Simulation summary

Compound	Space group	System	Functional	Remark	Result	measured
SbSe2	C2/m, no. 12	-	HSE06	-	computed band gap Eg 1.21 eV	-
NiSrLi2H8	P-3m1, no. 164	-	r²SCAN	-	Li-site Vzz -0.131 ×10²¹ V/m²; electric field gradient asymmetry η at the lithium nucleus 0.00; magnitude of CQ(Li) 0.127 MHz; position of the highest-frequency peak in the lithium NQR spectrum 0.063 MHz; Sr-site Vzz 3.09 ×10²¹ V/m²; electric field gradient asymmetry η at the strontium nucleus 0.00	-
AlZn3La	Cmme, no. 67	-	r²SCAN	-	average QTAIM atomic volume of La 23.0 Å³; average QTAIM atomic volume of Zn 19.8 Å³; average QTAIM atomic volume of Al 15.7 Å³	-
BaMg2Au2	I4/mmm	+1.5% uniaxial strain along [001]	LDA	-	volume per atom 23.8 Å³/atom	-
trigonal PtS2(0001) on a rhombohedral KPrTe2(0001) substrate	-	-	r²SCAN+rVV10 with HSE06 band edges	4f levels left out	band offset VBM(PtS2) − VBM(KPrTe2) -1.11 eV; band offset CBM(PtS2) − CBM(KPrTe2) -1.51 eV	-
BeRb4O3	P-1, no. 2	-	r²SCAN	-	computed band gap Eg 2.29 eV	-
BiLa3O7	Cmcm, no. 63	-	r²SCAN	-	electron Fröhlich coupling constant 2.55; binding energy of the electron polaron 145 meV; electron polaron mass 1.4 m₀; Fröhlich polaron coupling constant for holes 4.49; binding energy E_pol of a hole polaron 268 meV; mean polar LO phonon energy 55 meV	-
beta-Mg2P2O7	-	missing O atom (VO), growth environment most conducive to this defect, lattice site 2c (0, 0, 0.5)	r²SCAN with HSE06 band edges	further charges may be stable	formation energy with the Fermi level at midgap 0.69 eV	-
CrF3	R-3c	-	r²SCAN+U	-	wavenumber shift per unit pressure of the highest-lying mode 0.1 cm-1/GPa; mode Grüneisen parameter γ of the highest optical phonon 0.00; lowest mode gamma of vibrations at 50 cm-1 or higher -0.01; bulk modulus 39 GPa	bulk modulus = 29.2 GPa
K2Cu2PdCl6	C2/m	-	r²SCAN+rVV10	-	Cl 3p orbital occupancy per atom 5.6; occupied Cl 3p band center relative to the valence band maximum -3.69 eV	-
CaZr4P6O24	R-3, no. 148	hole transport	r²SCAN + SOC	The holes are so heavy that they may hop rather than move in bands, which the calculation assumes	Seebeck coefficient (1e+18 cm⁻³ doping, 600 K) 753 μV/K; Seebeck coefficient (1e+19 cm⁻³ doping, 600 K) 555 μV/K; Seebeck coefficient (1e+20 cm⁻³ doping, 600 K) 357 μV/K; Seebeck coefficient (1e+21 cm⁻³ doping, 600 K) 165 μV/K	-
VMgAsO2F8	Cm, no. 8	keeping the MgNbVO2F8 lattice	rVV10	-	frequency of the lowest Γ-point optical mode (negative values denote imaginary frequencies) 51.89 1/cm	-
Cs2ZrP2O8	P-3m1, no. 164	-	r²SCAN	-	r²SCAN bandgap excluding SOC 4.83 eV	-
Au2HfIn	P4/mmm	-	r²SCAN	-	size of the spin moment per hafnium atom with spin-orbit interaction included 0.27 μ_B	-
KDyS2	R-3m	Co on Dy's site	HSE06	4f levels left out	(2+/3+) CTL above the VBM 0.16 eV; (2+/3+) CTL below the CBM 3.05 eV; (1+/2+) CTL above the VBM 0.26 eV; (1+/2+) CTL below the CBM 2.95 eV; (2−/1−) CTL above the VBM 3.12 eV; (2−/1−) CTL below the CBM 0.10 eV	-
alpha-ThSi2-type LaGe2	I41/amd	-	r²SCAN	-	Fermi-level DOS projected onto La 5d orbitals (per eV per La atom) 0.42; Fermi-level DOS projected onto La 4f orbitals (per eV per La atom) 0.12; Fermi-level DOS projected onto Ge 4s orbitals (per eV per Ge atom) 0.073; Fermi-level DOS projected onto Ge 4p orbitals (per eV per Ge atom) 0.22	-